First-principles data

Zr₂InN(0001)/Bi₂Te₃(0001) by r²SCAN+rVV10 => minimum interfacial distance 2.76 Å